{"formula": "Fe6Ga3AlV2", "sg": "Immm", "xc": "r2SCAN", "remark": "doubtful", "cell volume [Å³]": 290.5, "number of formula units Z": 2}
{"formula": "GaAlN2", "sg": "Pmn21", "xc": "PET-OMAD-S+D3(BJ) (machine-learned potential)", "cell volume [Å³]": 85.88, "number of atoms in the cell": 8, "volume per atom [Å³]": 10.73}
{"formula": "ReB2", "sg": "R-3m", "xc": "r2SCAN", "cell volume (hexagonal axes, 9 atoms) [Å³]": 82.17}
{"formula": "cubic perovskite CaSnO3", "sg": "Pm-3m", "xc": "PET-MAD-S 1.6 (machine-learned potential)", "cell volume [Å³]": 64.89, "number of formula units Z": 1}
{"formula": "Ca2YbGa2H2", "sg": "I4/mmm", "xc": "PBE", "cell volume [Å³]": 274.1, "number of formula units Z": 2}
{"formula": "BiInTe3", "sg": "R3m", "xc": "PBEsol", "cell volume (hexagonal axes, 15 atoms) [Å³]": 462.0}
{"formula": "TiRuAgAl", "sg": "I-4m2", "xc": "PBE", "cell volume (8 atoms) [Å³]": 123.0}
{"formula": "BiAl(BO3)2", "sg": "C2", "xc": "r2SCAN", "cell volume (20 atoms) [Å³]": 269.6, "volume per atom [Å³]": 13.48}
{"formula": "AlBN2", "sg": "Pmc21", "xc": "r2SCAN", "cell volume (Z = 2) [Å³]": 64.36}
{"formula": "Sr3Co2S5Cl2", "sg": "I4/mmm", "xc": "rev-vdW-DF2", "cell volume (24 atoms) [Å³]": 505.5}
{"formula": "pyrite-type PtSb2", "sg": "Pa-3", "xc": "r2SCAN", "cell volume [Å³]": 275.2, "number of formula units Z": 4, "volume per atom [Å³]": 22.93}
{"formula": "NaAlHfSe4", "sg": "C2/m", "xc": "r2SCAN", "cell volume (28 atoms) [Å³]": 728.8}